Calculations on CuAs2O4 in P42/mbc with r²SCAN yield a thermal pressure slope ∂Pth/∂T along a at 300 K of 1.6 MPa/K, a thermal pressure slope ∂Pth/∂T along b at 300 K of 1.6 MPa/K and a temperature derivative of thermal pressure in the c direction at 300 K of 0.60 MPa/K. With r²SCAN, we obtain for Mo6AlSn in Pm-3 a formation energy of -0.10 eV per atom.